First-principles data

r²SCAN predicts that AlO₅Ti₂ in Cmcm has a cell volume (Z = 4) of 346.9 Å³.
HSE06 gives FeRhTa in P6₃/mmc a cell volume V of 81.44 Å³, a number of atoms in the cell of 6 and a volume per atom of 13.57 Å³.
r²SCAN predicts that ordered Hf₀.₅Zr₀.₅O₂ in P2₁/c has a cell volume V (12 atoms) of 152.4 Å³.
rSCAN predicts that CGeSi₂ in P4̄m2 has a unit cell volume of 60.46 Å³ and a number of formula units Z of 1.
r²SCAN gives Cu₂N₅PSi₂ in Cmc2₁ a unit cell volume (40 atoms) of 394.4 Å³.
r2SCAN+D3(BJ)-ATM gives BaCu₂Se₂SiTe₂ in C2 a volume of the conventional unit cell of 432.2 Å³ and a number of atoms in the cell of 16.
r2SCAN+rVV10 gives BrSbSe₂Sn in P2₁/m a unit cell volume of 300.2 Å³, a number of formula units Z of 2 and a volume per atom of 30.02 Å³.
PBEsol predicts that GaInMgO₄ in R3m has a unit-cell volume (hexagonal axes, Z = 3) of 245.2 Å³.
MACE-MPA-0 (machine-learned potential) gives O₈SeTe₃ in C2 a unit cell volume (24 atoms) of 385.4 Å³.
r²SCAN gives SrRuO3 in Pnma a unit cell volume (20 atoms) of 250.6 Å³.
HSE06 predicts that orthorhombic O₅TiY₂ in Pnma has a cell volume V (32 atoms) of 426.2 Å³.
PET-MAD-S 1.6 (machine-learned potential) predicts that B₈LaThW₂ in Amm2 has a cell volume V (Z = 2) of 270.9 Å³.